We ran r2SCAN on YPdZn (space group P-62m) and found that its plasma energy (a) is 3.2 eV and its plasma energy (c) is 4.8 eV.

We ran PBEsol + SOC on Pd3Te2 (space group Cmcm) and found that its plasma energy is 4.5 eV, its root mean square Fermi speed is 0.51 ×10⁶ m/s, its states of both spins at Fermi level is 0.57 per eV per atom, its electron phonon coupling lambda is 0.71, its transport electron phonon coupling is 0.71 and its phonon energy below which half of the transport coupling lies is 9.2 meV.

When BaAuAl2 (space group Cmcm) is calculated with PBEsol + SOC, the plasma energy (a) is 4.4 eV, the plasma energy (b) is 3.1 eV and the plasma energy (c) is 3.8 eV.

We ran PBEsol + SOC on YIr3B2 (space group P6/mmm) and found that its plasma energy is 4.1 eV, its root mean square Fermi speed is 0.51 ×10⁶ m/s, its states of both spins at Fermi level is 0.32 per eV per atom, its electron phonon coupling lambda is 0.83, its transport electron phonon coupling is 0.91 and its phonon energy below which half of the transport coupling lies is 7.7 meV.

When HfZnGaAl (space group Pmmm) is calculated with PBEsol + SOC, the plasma energy (a) is 6.1 eV, the plasma energy (b) is 5.7 eV and the plasma energy (c) is 5.8 eV.

We ran r2SCAN on anti-CdI2-type dititanium oxide and found that its plasma energy is 3.8 eV, its root mean square Fermi speed is 0.47 ×10⁶ m/s, its coupling weighted logarithmic mean phonon energy is 33 meV, its coupling weighted root mean square phonon energy is 37 meV, its lambda times mean square phonon energy is 340 meV² and its phonon energy below which half of lambda lies is 34 meV.

When Zr2Ti2C3 (space group C2/m) is calculated with r2SCAN, the plasma energy is 3.5 eV, the root mean square Fermi speed is 0.40 ×10⁶ m/s, the coupling weighted logarithmic mean phonon energy is 39 meV, the coupling weighted root mean square phonon energy is 48 meV, the lambda times mean square phonon energy is 650 meV² and the phonon energy below which half of lambda lies is 36 meV.

We ran PBEsol + SOC on Ca2NiPt2 (space group Immm) and found that its plasma energy (a) is 3.3 eV, its plasma energy (b) is 3.3 eV and its plasma energy (c) is 2.4 eV.